Simulation summary

Mn2Co3Al (P-3m1), (10-12) surface | DFT-r2SCAN | work function Φ: 4.61 eV
P1 Pd8 Sn2 (C2/m), 119Sn Mössbauer resonance | DFT-r2SCAN | Sn Mössbauer shift δ (w.r.t. CaSnO$_3$ or SnO$_2$): 1.48 mm/s | tin quadrupole splitting Δ: 0.72 mm/s | zz component of the Sn electric-field-gradient tensor in its principal axis system: -8.59 ×10²¹ V/m² | Sn-site field-gradient asymmetry parameter: 0.27